- AuCo₂Sn (P-6m2, No. 187): GGA-PBEsol (remark: another spin order may be lower) total spin moment 2.45 μB per formula unit
- RbLiLu₂O₄ (R-3m, No. 166): r2SCANh total spin moment 0.00 μB per formula unit